We ran r2SCAN on Li12Ba4La (Pmm2) and found that its volumetric mass density is 2.25 g/cm3, its energy above the convex hull of competing phases is 50 meV atom⁻¹, its cohesive energy is 1.77 eV atom⁻¹ and its DOS at the Fermi level is 0.63 per eV per atom.
We ran PBE+D3(BJ) on a nanosheet of TiSSe (P3m1) (2 ML) and found that its cleavage energy is 0.56 J m-2.